DFT results

Formula; Symmetry; Method; E above hull [meV/atom]; Cohesive energy of the solid [eV per atom]; Density [g cm⁻³]
CsKRuO4; #11; r2SCAN meta-GGA; 27; 4.22; 3.98